Simulation summary

| compound | space group | system | method | average volume per atom [Å3/atom] |
|---|---|---|---|---|
| PdO2 (palladium oxide) | Pa-3 | - | SCAN+rVV10 | 11 |
| PPtSb | P213 | - | r2SCAN meta-GGA | 19 |
| Cr2ThO4 | I41/a | - | r²SCAN+U | 12 |
| LaCo2B2 (lanthanum cobalt boride) | I4/mmm | under 12 GPa | GGA-PBEsol | 12 |
| HfAuIn | F-43m | - | r2SCAN meta-GGA | 22 |
| LiNbIrAl intermetallic | P-42m | - | PET-OMat-S (machine-learned potential) | 15 |
| NaTlO2 (sodium thallium oxide) | R-3m | - | r2SCAN meta-GGA | 13 |
| Li2MgSnSe2Te2 | C2 | - | GGA-PBEsol | 28 |